Simulation summary

[r2SCAN] ScZrTi2Bi2 (space group I4mm): lowest zone-center optical phonon frequency (negative if imaginary) = 71.33 1/cm
[r2SCAN] LaEu3V4O16 (space group C222, orthorhombic): effective density of states in the valence band at 300 K = 7.6e+20 per cm³, spacing between the uppermost valence band and the next one of like spin = 0.00 eV, splitting between the highest spin-up and highest spin-down valence states = 0.25 eV
[r2SCAN] Ba3Cu2Si4 (space group C2/m, monoclinic): avg. Bader vol. (Ba) = 27.7 Å3, avg. Bader vol. (Cu) = 20.3 Å3, avg. Bader vol. (Si) = 26.0 Å3
[r2SCAN] Pd8SiSb2 (space group C2/m, monoclinic): average Pd Bader charge = -0.27 e, average Si Bader charge = 0.97 e, average Sb Bader charge = 0.59 e